DFT results

r²SCAN predicts that LaYMo2N6 (space group Pbcn) has a density of 5.40 g/cm³, an energy above competing phases of -18 meV/atom and a cohesive energy of 5.93 eV/atom.